{"compound": "hcp Cd", "method": "PET-OMAD-S (machine-learned potential)", "unit cell volume [Å³]": 41.93, "number of atoms in the cell": 2}